cubic Cu (Fm-3m, cubic) was studied in r2SCAN, where its unit-cell volume equals 45.95 Å³ and its number of atoms in the cell equals 4.